Computed values

According to DFT (r2SCAN), Na2TaSbO6 (P21/c) has a magnetic moment of 0.00 μB/formula unit.
According to r2SCAN+rVV10, CuMgNiCoSe4 (No. 187) has a magnetic moment of 0.00 μB/formula unit.
At the DFT (r2SCAN) level, MnAu5 (No. 123) shows a magnetic moment of 4.29 μB/formula unit.
According to r2SCAN+U, Li3MnCrO5 (No. 12) has a magnetic moment per formula unit of 0.00 μB.
At the hybrid DFT (HSE06) level, α-P3N5 (C2/c) shows a total magnetic moment of 0.00 μB per formula unit.
According to DFT-PBEsol, thortveitite-type manganese pyrophosphate (remark: other calculations of this phase find no net moment) has a net magnetic moment of 10.00 μB/formula unit.
According to DFT (r2SCAN), MoCl3 (molybdenum trichloride) (No. 59) has a net magnetic moment of 0.00 μB/formula unit.
According to DFT-PBE, Mn2Ir4HgGe (No. 166) (remark: another spin order may be lower) has a total spin moment of 8.14 μB per formula unit.
According to DFT-PBE, L12 Pt3Fe (remark: not the ground state) has a magnetic moment of 4.33 μB/formula unit.
According to DFT (r2SCAN), SrPbTi2O6 (No. 225) has a total magnetic moment per formula unit of 0.00 μB.
According to DFT-PBE, Mn3PdNi4 (No. 65) (remark: another spin order may be lower) has a total spin moment of 13.07 μB per formula unit.
According to DFT (r2SCAN), YScSe3 (No. 63) has a magnetic moment of 0.00 μB per formula unit.
According to DFT (r2SCAN), Co2IrPd6 (No. 164) (remark: the magnetic order is undecided) has a total magnetic moment per formula unit of 0.00 Bohr magnetons.
According to DFT (r2SCAN), Ti2VN3 (No. 71) has a net moment per formula unit of 0.00 μB.
At the DFT (r2SCAN) level, Pd5GaAs (P4/mmm) shows a total magnetic moment of 0.00 μB per formula unit.
According to DFT (r2SCAN), MoRu3Ge3Si (No. 146) has a net moment per formula unit of 0.00 μB.
At the DFT-PBEsol level, Ca4CoSe5 (R-3m) (remark: another spin order may be lower) shows a magnetic moment per formula unit of 1.0 μB.
At the DFT (r2SCAN) level, PrNiH3 (No. 63) (remark: 4f moments left out) shows a net magnetic moment of 0.00 μB/formula unit.
At the AM05 level, FeNiB2 (No. 38) (remark: other calculations of this phase find no net moment) shows a total magnetic moment of 0.91 μB/formula unit.
According to DFT (r2SCAN), HgGa2GeP4 (No. 121) has a total spin moment of 0.00 μB/formula unit.
According to r2SCAN+rVV10, RbLi3Br4 (No. 186) has a total magnetic moment per formula unit of 0.00 μB.
At the DFT (r2SCAN) level, Sr3Mg4Zn2N6 (No. 164) shows a net moment per formula unit of 0.00 μB.
According to DFT-PBEsol, Nd2MgO3 (No. 71) (remark: 4f moments left out) has a total spin moment of 0.00 μB per formula unit.
According to DFT (r2SCAN), BiSbS2Cl2 (No. 26) has a magnetic moment of 0.00 μB per formula unit.